crystal	symmetry	method	remark	result
cubic uranic oxide	Pm-3m	r2SCAN+U	-	net magnetic moment 0.00 μB/formula unit
orthorhombic AlGaYSi	Cmcm	r2SCAN	-	total magnetic moment 0.00 μB per formula unit
MnCoF4	Cmm2	revPBE	-	total magnetic moment per formula unit 0.00 μB
cubic hafnium(II) hydride	-	r2SCAN	-	magnetic moment 0.00 μB per formula unit
L12 MnNi3	Pm-3m	WC	-	magnetic moment per formula unit 4.40 μB
MoCoPt2	P4/mmm	r2SCAN	-	net moment per formula unit 2.68 μB
cubic UGdRa2O6	Fm-3m	r2SCAN+U	-	total magnetic moment per formula unit 0.00 μB
monoclinic EuGe2O5	C2/c	r2SCAN	-	magnetic moment 6.86 μB/formula unit
hexagonal ScH2Br	P-6m2	r2SCAN	-	total magnetic moment 0.00 μB/formula unit
rhombohedral FeLiO3	R-3	LAK	-	magnetic moment 0.00 μB/formula unit
trigonal vanadium dibromide	P-3m1	r2SCAN+U+rVV10	-	magnetic moment per formula unit 0.00 μB
Hf3TiCu6	Amm2	r2SCAN	another spin order may be lower	total spin moment 1.88 μB per formula unit
antiperovskite Mn3AgN	Pm-3m	PBEsol	not the ground state	magnetic moment 7.35 μB/formula unit
Mg16OS15	I-43m	r2SCANh	-	magnetic moment per formula unit 0.00 μB
tetragonal AlCsGeO4	I-4	PBE	-	magnetic moment 0.00 μB/formula unit
hexagonal GaPtZr	P-62c	r2SCAN	-	total spin moment 0.00 μB per formula unit
FeCo9Pt2	P3m1	PBEsol	another spin order may be lower	total spin moment 18.07 μB per formula unit
NiRhF6	R-3	LDA	-	total magnetic moment 2.87 μB/formula unit
6R-tantalum disulphide	R3m	r2SCAN+rVV10	the magnetic order is undecided	net moment per formula unit 0.25 μB
inverse Heusler CoMn2Si	F-43m	WC	-	total spin moment per formula unit 3.0 μB
monoclinic MnBa2As2O9	P21/m	r2SCAN	another spin order may be lower	net moment per formula unit 3.00 μB
orthorhombic InAg2Er6	Immm	r2SCAN	4f moments left out	net magnetic moment 0.00 μB per formula unit
cubic Fe4RuHf	F-43m	TPSS	another spin order may be lower	total spin moment 10.18 μB/formula unit
tetragonal Pt3BaSi	P4mm	r2SCAN	-	net moment 0.00 μB/formula unit
BaW4N6	Pmm2	r2SCAN+rVV10	-	net moment per formula unit 0.00 μB
hexagonal AcNaS2	P63/mmc	r2SCAN	-	magnetic moment 0.00 μB/formula unit
Fe3Al2B2	Cmmm	HISS	other calculations of this phase find no net moment	magnetic moment 4.37 μB per formula unit
LaScTi2O6	R3	r2SCAN+rVV10	another spin order may be lower	total spin moment per formula unit 2.0 μB
Ti3VN3	Cm	PBEsol	-	net magnetic moment 0.00 μB per formula unit
orthorhombic ZrMnO2Br2	Pmm2	r2SCAN+rVV10	-	total magnetic moment 0.00 μB per formula unit
triclinic In8Zn7MgP8S8	P1	HSE06	-	magnetic moment 0.00 μB per formula unit
trigonal TiCuS2	P3m1	r2SCAN	-	total magnetic moment 1.0 μB/formula unit